DFT results

HSE06 run on Ca2PtSe (space group No. 123) finished: effective mass of electrons = 0.17 mₑ
r²SCAN+U run on CaMo3(BO3)4 (space group No. 5) finished: E_f = -2.50 eV/atom
r2SCAN run on Ti3Pd2Pt (space group P4/mmm) finished: plasma frequency = 4.63 eV, √⟨v_F²⟩ = 4.13 ×10⁵ m/s, figure of merit ρ0λ = 9.97 ×10⁻¹⁶ Ω m², smallest intraband plasma frequency = 4.57 eV, largest intraband plasma frequency = 4.75 eV, product of bulk resistivity and mean free path (ρ0λ) along the optimal axis = 9.92 ×10⁻¹⁶ Ω m²
r²SCAN+rVV10 run on C7H14Cl2O3 (space group No. 31) finished: average net Bader charge per C atom = 0.44 e, average net Bader charge per H atom = 0.06 e, average net Bader charge per O atom = -1.13 e, average net Bader charge per Cl atom = -0.25 e
PBEsol run on GdNi2P2 (space group I4/mmm) finished: room-temperature resistivity = 19.0 μΩ·cm
vdW-DF3-opt2 run on ScZrW4 (space group No. 216), -1.5% biaxial strain in the (111) plane finished: electronic density of states near the Fermi level (within about 0.2 eV) = 0.667 states/eV per atom, strain-induced change in total energy = 9.222 meV/atom, ⟨σ∥⟩ (tension positive) = -5.466 GPa
r2SCAN run on TaCr2B6 (space group P6/mmm) finished: log-log slope of magnetic moment versus volume = 1.70, bulk modulus B = 247 GPa
PBEsol run on SrCo2O3 (space group No. 65) (remark: doubtful) finished: total magnetic moment per atom = 0.45 μB/atom
r2SCAN run on Zr3Pt2CuAl3 (space group No. 189) finished: electric field gradient Vzz at Al = -1.03 ×10²¹ V/m², Al quadrupolar coupling constant CQ (absolute value) = 3.67 MHz, highest ν_NQR(Al) = 1.10 MHz
r2SCAN run on silver lead pyrophosphate (space group No. 2) finished: hull distance = 4 meV/atom, cohesive energy per atom = 4.68 eV/atom, ρ = 5.93 g cm⁻³, ΔHf (incl. SOC) = -1.716 eV/atom
r²SCAN with HSE06 band edges run on TiSi2/AlP(001) contact (remark: this method failed a lab check: a barrier's change between two contacts on one III–V crystal; this method failed a lab check: a barrier's change between two nitrides or other such compounds on Si or Ge) finished: n-SBH = 0.63 eV, p-SBH = 1.63 eV
r2SCAN run on MgRhPt (space group Imma) finished: ρ × λ (worst axis) = 12.6 ×10⁻¹⁶ Ω m²